First-principles data

[r2SCAN] Ca2La4CoNi3 (Cm), -2% biaxial strain in the (001) plane: lattice constant a = 7.962 Å, lattice constant b = 7.595 Å, lattice constant c = 8.887 Å, density = 5.521 g/cm³, mean distance to the nearest neighbour = 2.845 Å, shortest distance from Ca to its first shell of neighbours = 3.399 Å